Simulation summary

formula; space group; method; real permittivity ε′ at 633 nm; dielectric loss factor ε″ at 633 nm wavelength
hexagonal AuGe2In6; P-62m, no. 189; r²SCAN; -30; 31
cubic BaGeSrZn; F-43m, no. 216; r²SCAN; -1.7; 17
orthorhombic Br6LiPb2; Pnnm, no. 58; r2SCAN+rVV10; 3.9; 1.6
orthorhombic La4S3Te2; Cmce, no. 64; r2SCAN+rVV10; 5.8; 1.9
ScHf4N5; I4/m; r²SCAN; -13; 1.4
BaIn4Ge2; P42/mnm; r²SCAN; -22; 27
cubic GeS4Se4V4; F-43m, no. 216; r²SCAN; 6.5; 4.6
cubic CoRuVZn; F-43m, no. 216; r²SCAN; 11; 49
tetragonal AuSi2Ti2; P4/mbm, no. 127; r²SCAN; 5.1; 22
trigonal Au4Ca3Sn2Zn2; P-3m1, no. 164; r²SCAN; -9.5; 14
monoclinic Bi2Rh7SnTe2; C2/m, no. 12; r²SCAN; -7.0; 28
Mg2Pt9Sn; P4/mmm; r²SCAN; 2.0; 35
La2IrPd3Ga4; P-4m2; r²SCAN; -4.7; 16
monoclinic CuGa3Hf2; Cm, no. 8; r²SCAN; 5.4; 18
triclinic Pt4Rh4W; P1, no. 1; r²SCAN; -19; 39
tetragonal GaPd2Sc3; P4/mmm, no. 123; r²SCAN; -3.2; 12
rhombohedral IrNb6Ti12; R-3, no. 148; r²SCAN; -6.0; 31
tetragonal AgMnPSr; P4/nmm, no. 129; r²SCAN; 2.2; 7.5
MgPdPtCu; F-43m; r²SCAN; -8.6; 18
hexagonal AgErGe; P-62m, no. 189; r²SCAN; 8.0; 19
orthorhombic GaPr2; Pnma, no. 62; r²SCAN; 0.47; 24
La2Pd3InGa4; P-4m2; r²SCAN; -4.6; 16
monoclinic AlS5Y6; C2/m, no. 12; r²SCAN; -0.86; 8.7
CaMg3Cu; Cmmm; r²SCAN; -19; 11
TiW5; Cmmm; r²SCAN; -1.2; 24
tetragonal Ge2LaNi4; I4/mcm, no. 140; r²SCAN; -1.1; 17
rhombohedral ScYZn17; R3m, no. 160; r²SCAN; 1.4; 27
TiAsSe; Immm; r²SCAN; 7.8; 21
orthorhombic B2IrTa2; Immm, no. 71; r²SCAN; 0.12; 24
Ba2PdPt2; C2/c; r²SCAN; 4.5; 15
tetragonal BiCaY; I4/mmm, no. 139; r2SCAN+rVV10; 10; 5.7